Li4Sr3Si2N6 in C2/m (at 300 K) was studied in r²SCAN, where its frequency below which phonons contribute 50% of κL in 100 nm grains equals 92 cm-1 and its frequency below which phonons contribute 90% of κL in 100 nm grains equals 415 cm-1.
P4PdSi4 in No. 1 (at 600 K) was studied in r²SCAN, where its frequency below which phonons contribute 50% of κL in 100 nm grains equals 82 cm-1 and its frequency below which phonons contribute 90% of κL in 100 nm grains equals 169 cm-1.
C2CoN7Sr6 in No. 18 (at 300 K) was studied in r²SCAN, where its frequency below which phonons contribute 50% of κL in 100 nm grains equals 59 cm-1 and its frequency below which phonons contribute 90% of κL in 100 nm grains equals 180 cm-1.
Br6OSr4 in No. 186 (at 300 K) was studied in r²SCAN+rVV10, where its frequency below which phonons contribute 50% of κL in 100 nm grains equals 34 cm-1 and its frequency below which phonons contribute 90% of κL in 100 nm grains equals 120 cm-1.
Within r²SCAN, copper tungstate in No. 2 (at 300 K) is found to have a frequency below which phonons contribute 50% of κL in 100 nm grains of 64 cm-1 and a frequency below which phonons contribute 90% of κL in 100 nm grains of 251 cm-1.
Within r²SCAN, MgO6PtTe in No. 102 (at 600 K) is found to have a frequency below which phonons contribute 50% of κL in 100 nm grains of 100 cm-1 and a frequency below which phonons contribute 90% of κL in 100 nm grains of 216 cm-1.
Within r²SCAN+rVV10, Cd2STe in No. 160 (at 300 K) is found to have a frequency below which phonons contribute 50% of κL in 100 nm grains of 37 cm-1 and a frequency below which phonons contribute 90% of κL in 100 nm grains of 90 cm-1.
Ag3Mg2O6Pt in No. 12 (at 600 K) was studied in r²SCAN, where its frequency below which phonons contribute 50% of κL in 100 nm grains equals 75 cm-1 and its frequency below which phonons contribute 90% of κL in 100 nm grains equals 270 cm-1.
Within r²SCAN+U, HoMnO3 in Pnma (at 300 K) is found to have a frequency below which phonons contribute 50% of κL in 100 nm grains of 80 cm-1 and a frequency below which phonons contribute 90% of κL in 100 nm grains of 410 cm-1.
Within r²SCAN+rVV10, AlCuIn4Se8 in No. 111 (at 300 K) is found to have a frequency below which phonons contribute 50% of κL in 100 nm grains of 37 cm-1 and a frequency below which phonons contribute 90% of κL in 100 nm grains of 68 cm-1.
ClO8Se2Y3 in No. 62 (at 600 K) was studied in r²SCAN, where its frequency below which phonons contribute 50% of κL in 100 nm grains equals 56 cm-1 and its frequency below which phonons contribute 90% of κL in 100 nm grains equals 385 cm-1.